First-principles data

DFT-r2SCAN run on CaCu4Au [F-43m], 197Au Mössbauer spectrum finished: Mössbauer quadrupole splitting of gold = 0.00 mm/s